Task: estimate the r2SCAN+rVV10 with HSE06 band edges result for MoSe2 on HfSe2.
Answer: conduction band discontinuity ΔE$_c$ (positive if higher in MoSe$_2$) 0.907 eV